sodium lithium aluminum telluride NaLiAl2Te4 (I-4) by r2SCAN+rVV10 → effective hole mass parallel to the ab plane 1.1 m_0, hole effective mass along the c axis 0.63 m_0